First-principles data

We ran r2SCAN+D3(BJ) on ordered RbAuSe0.5S0.5 (Amm2, #38) and found that its mean electronic relative permittivity is 4.425 and its long-wavelength refractive index (mean over directions) is 2.103.
When Zr2TiSiO8 (C222, #21) is calculated with PBEsol, the mean electronic relative permittivity is 4.855 and the long-wavelength refractive index (mean over directions) is 2.204.
We ran PBEsol on InCdBiBr4Cl2 (C2, #5) and found that its mean electronic relative permittivity is 4.664 and its long-wavelength refractive index (mean over directions) is 2.160.
We ran LDA on Cs2HfBr4I2 (I4/mmm) and found that its mean electronic relative permittivity is 3.654, its long-wavelength refractive index (mean over directions) is 1.911 and its birefringence (extraordinary less ordinary index) is 0.069.